Crystal, Space group, Functional, E_f [eV/atom], measured
chalcopyrite zinc germanium phosphide, I4̄2d, r2SCAN meta-GGA, -0.29, formation enthalpy -96.7 kJ/mol
PbCdUO6, Pmma, r2SCAN meta-GGA, -2.08, -